Simulation summary

We ran PET-OMat-S (machine-learned potential) on MnFePd$_{6}$ in P4/mmm, no. 123 and found that its formation energy from the elements is -0.19 eV/atom.
We ran r2SCAN+rVV10 on Rb$_{3}$CuSi$_{4}$ in Pmmn, no. 59 and found that its formation energy from the elements is -0.12 eV/atom.
When Cs2PdF6 in Fm-3m is calculated with LDA (remark: doubtful: it includes the strain energy of another functional's geometry), the formation energy from the elements is -2.34 eV/atom.
When ThFe$_{8}$Al$_{4}$ in I4/mmm, no. 139 is calculated with PBE, the formation energy from the elements is -0.24 eV/atom.
We ran r2SCAN+rVV10 on TiSiSe3 in P-1 and found that its formation energy from the elements is -0.90 eV/atom.
We ran r²SCAN on SmMg3Rh4 in P4/mmm and found that its formation energy from the elements is -0.51 eV/atom.
We ran r²SCAN on Mg$_{2}$TiO$_{4}$ in Pbam, no. 55 and found that its formation energy from the elements is -3.10 eV/atom. When Mg2TiO4 (Fd-3m) is measured, the formation enthalpy is -2164 kJ/mol (298 K).
When SrMnCuGe$_{2}$ in I-4m2, no. 119 is calculated with r²SCAN, the formation energy from the elements is -0.45 eV/atom.
When Pt$_{4}$Te$_{3}$S in I-42m, no. 121 is calculated with LDA, the formation energy from the elements is -0.12 eV/atom.
We ran optB86b-vdW on In$_{2}$S$_{3}$ in P-3m1, no. 164 and found that its formation energy from the elements is -0.58 eV/atom. Experiment gives In2S3 (SOL-A) a formation enthalpy of -85 kcal/mol (298 K).
We ran r2SCAN+rVV10 on InAsO$_{4}$ in I4$_{1}$/amd, no. 141 and found that its formation energy from the elements is -1.62 eV/atom. As measured, InAsO4 (phase not stated) has a formation enthalpy of -233.8 kcal/mol (298 K).
When RaBe$_{3}$O$_{4}$ in P-62c, no. 190 is calculated with r²SCAN, the formation energy from the elements is -2.85 eV/atom.
When Ag$_{3}$BaS$_{2}$F in P-6m2, no. 187 is calculated with r²SCAN, the formation energy from the elements is -1.32 eV/atom.
We ran r²SCAN on MgPtSn in R-3m, no. 166 and found that its formation energy from the elements is -0.70 eV/atom.
We ran r2SCAN+U+rVV10 on NaMnO2 in Pnnm and found that its formation energy from the elements is -1.95 eV/atom.
We ran r2SCAN+rVV10 on K$_{3}$LaSb$_{2}$ in Ibam, no. 72 and found that its formation energy from the elements is -0.81 eV/atom.
We ran r²SCAN on HfOsP in Pnma, no. 62 and found that its formation energy from the elements is -0.97 eV/atom.
We ran r²SCAN on AgYSe$_{2}$ in P2$_{1}$2$_{1}$2$_{1}$, no. 19 and found that its formation energy from the elements is -1.43 eV/atom.
When LiMn$_{2}$Se$_{2}$S in Cmc2$_{1}$, no. 36 is calculated with r²SCAN, the formation energy from the elements is -0.96 eV/atom.
When AgCu$_{2}$Sn in R-3m, no. 166 is calculated with r²SCAN, the formation energy from the elements is 0.14 eV/atom.
We ran r²SCAN on Li$_{3}$IrPd$_{2}$ in P4/mmm, no. 123 and found that its formation energy from the elements is -0.24 eV/atom.
We ran r2SCAN+rVV10 on Mn$_{2}$CrHf$_{2}$N$_{5}$ in R3m, no. 160 and found that its formation energy from the elements is -1.25 eV/atom.
We ran PET-MAD-S 1.6 (machine-learned potential) on Cu$_{2}$RhPt in P4mm, no. 99 and found that its formation energy from the elements is -0.03 eV/atom.
When LiGd$_{2}$MoO$_{6}$ in P-1, no. 2 is calculated with r²SCAN, the formation energy from the elements is -3.00 eV/atom.